| Formula | Symmetry | Theory | Result |
|---|---|---|---|
| Co3MnO8 | R-3m | r²SCAN+U+rVV10 | cell volume (hexagonal axes) 362.2 Å³; number of formula units Z 3; volume per atom 10.06 Å³ |
| Cu2HgSnSe3S | Cm, #8 | r2SCAN | cell volume (16 atoms) 380.8 Å³ |
| As4O7 | P-1, #2 | MACE-MPA-0+D3(BJ) (machine-learned potential) | cell volume 298.9 Å³; number of formula units Z 2 |
| MnRu2Se5 | Cmc21, #36 | r²SCAN+rVV10 | cell volume 2995 Å³; number of formula units Z 20 |
| WMo2 | C2/m, #12 | PBEsol | cell volume (12 atoms) 185.3 Å³ |
| TiPd12Cu3 | P4/mmm, #123 | r2SCAN | cell volume 229.0 Å³; number of formula units Z 1 |
| CaAl2S4 | P-42m | PBEsol | cell volume 171.2 Å³; number of atoms in the cell 7; volume per atom 24.46 Å³ |
| ScTaInAs | Pmmn, #59 | r2SCAN | cell volume 167.7 Å³; number of atoms in the cell 8; volume per atom 20.96 Å³ |
| SrAgAs | P63/mmc, #194 | r2SCAN | cell volume 149.7 Å³; number of formula units Z 2; volume per atom 24.95 Å³ |
| CoB | P63/mmc | PBEsol | cell volume 31.79 Å³; number of atoms in the cell 4; volume per atom 7.947 Å³ |
| Lu3ScOs8 | P3m1, #156 | r2SCAN | cell volume 205.5 Å³; number of atoms in the cell 12 |
| aluminum bromide | P21/c, #14 | PBE+D3 | cell volume 525.1 Å³; number of atoms in the cell 16 |
| Pb4Sb2Te | R-3m | r2SCAN | cell volume (hexagonal axes, Z = 3) 714.0 Å³ |
| CsBaVS4 | P21/m, #11 | PBE | cell volume (14 atoms) 457.2 Å³ |
| NiZnGe | P63/mmc, #194 | r2SCAN | cell volume (Z = 2) 80.88 Å³ |
| Sr2ZrHfO6 | P4/mmm, #123 | PBEsol | cell volume 139.3 Å³; number of formula units Z 1; volume per atom 13.93 Å³ |
| Ti3Co3SiGe2 | P-6, #174 | PBEsol | cell volume (Z = 1) 117.8 Å³ |
| YZrB4 | P6/mmm | HSE06 | cell volume (6 atoms) 66.06 Å³ |
| Ta3Mo2CN4 | P3m1, #156 | BEEF-vdW | cell volume 107.8 Å³; number of atoms in the cell 10 |
| La21Cr8Sn7C12 | R3m | r2SCAN | cell volume (hexagonal axes, 144 atoms) 3476 Å³ |
| Y2Se2Te | Immm | PBEsol | cell volume (10 atoms) 308.6 Å³; volume per atom 30.86 Å³ |
| LiGeBiTe3 | P3m1 | r2SCAN | cell volume (Z = 1) 174.2 Å³ |
| Ag3Pd5 | Cm, #8 | r2SCAN | cell volume 251.7 Å³; number of atoms in the cell 16; volume per atom 15.73 Å³ |
| Zn3Cd3S2SeTe3 | Cm, #8 | OFR2 | cell volume (Z = 2) 641.7 Å³ |
| InAl2Bi3 | I-4m2, #119 | PET-MAD-S 1.6+D3(BJ) (machine-learned potential) | cell volume (Z = 2) 404.5 Å³ |
| Co6AlAgCu6 | Pm, #6 | EAM (force field) | cell volume (Z = 1) 173.1 Å³ |
| InGa2As2Sb | Cm, #8 | r2SCAN | cell volume (Z = 2) 318.5 Å³; volume per atom 26.54 Å³ |
| AlBN2 | P-4m2 | rSCAN | cell volume 32.10 Å³; number of atoms in the cell 4 |
| HgMnSeTe | P3m1, #156 | SevenNet-0 (machine-learned potential) | cell volume 249.2 Å³; number of formula units Z 2 |
| β-W-type Nb3In | - | r2SCAN | cell volume (8 atoms) 149.5 Å³ |
| BaLa2SBr4 | I4/mcm | HSE06+D3 | cell volume 882.2 Å³; number of atoms in the cell 32 |
| PbTiO2Te | Pmm2, #25 | PBEsol | cell volume (5 atoms) 100.5 Å³; volume per atom 20.10 Å³ |